Computed values

| crystal | symmetry | system | experiment | functional | remark | result |
|---|---|---|---|---|---|---|
| MnGeON | P4/nmm, tetragonal | - | - | r2SCAN + spin-orbit coupling | - | magnetic anisotropy constant K 1.45 MJ/m³; magnetic anisotropy ΔE 0.49 meV per magnetic atom |
| Co2B | C2/m, monoclinic | - | Co2B (Al2Cu type, I4/mcm): saturation moment per atom 0.507 μB (bulk magnetic measurements) | HSE06 | - | net magnetization 1.1 μB/atom |
| Zn3STe2 | C222 | Al substituting for Zn (next to 4 Te), 1 in 12 | - | r2SCAN+D3(BJ) | doubtful | net μ_spin per cell 0.176 μB; largest local spin magnetic moment μ_spin 0.031 μB |
| TiLiNaN2 | C2/m, monoclinic | - | - | r2SCAN | - | energy offset between the first and second valence bands 0.08 eV |